{"formula": "TiHfSiN", "sg": "R3m, No. 160", "xc": "PET-MAD-S 1.6 (machine-learned potential)", "cell volume V (hexagonal axes, Z = 3) [Å³]": 165.5, "volume per atom [Å³]": 13.79}
{"formula": "Ag2CuGeTe4", "sg": "I-4", "xc": "r²SCAN+rVV10", "cell volume V (Z = 2) [Å³]": 461.0}
{"formula": "In2CS", "sg": "I-42d, No. 122", "xc": "PBEsol", "cell volume V (16 atoms) [Å³]": 326.7}
{"formula": "LaRhPtAl2", "sg": "P4/nmm", "xc": "r2SCAN", "cell volume V (10 atoms) [Å³]": 191.0}